PET-OMAD-S (machine-learned potential) run on HfS2 (P21/c) finished: lowest optical phonon at the zone centre (negative if imaginary) = 70.97 cm⁻¹, mean linear thermal expansion coefficient at 300 K = 6.147 10⁻⁶/K, mean Grüneisen parameter at 300 K = 0.576, heat capacity at constant pressure at 300 K = 68.10 J/(mol K), entropy at 298.15 K = 89.01 J/(mol K)
PET-OMAD-S (machine-learned potential) run on In3P2N (I-4m2) finished: lowest optical phonon at the zone centre (negative if imaginary) = 56.45 cm⁻¹, mean linear thermal expansion coefficient at 300 K = 5.136 10⁻⁶/K, mean Grüneisen parameter at 300 K = 0.749, heat capacity at constant pressure at 300 K = 132.00 J/(mol K), entropy at 298.15 K = 178.02 J/(mol K)